First-principles data

Calculations on the neutral v(Ni) defect in HfNi2Pt (space group P4/mmm, No. 123) with r²SCAN yield a net magnetic moment of the vacancy supercell relative to the pristine supercell of 0.00 μ_B.
Calculations on the neutral v(O) defect in Ca2Ge7O16 (space group P-4b2, No. 117) with r²SCAN yield a net magnetic moment of the vacancy supercell relative to the pristine supercell of 0.00 μ_B.
With r²SCAN, we obtain for a neutral N vacancy in ζ-Mn2N (space group Pbcn) a net magnetic moment of the vacancy supercell relative to the pristine supercell of 0.21 μ_B.
With r²SCAN, we obtain for the neutral v(S) defect in HgZnSiS4 (space group I-4, No. 82) a net magnetic moment of the vacancy supercell relative to the pristine supercell of 0.00 μ_B.
With r2SCAN+rVV10, we obtain for a neutral Zn vacancy in CsLiZnTe2 (space group I-4m2) a net magnetic moment of the vacancy supercell relative to the pristine supercell of 0.00 μ_B.
Calculations on a neutral O vacancy in RbBiO2 (space group C2/c) with r²SCAN yield a net magnetic moment of the vacancy supercell relative to the pristine supercell of 0.00 μ_B.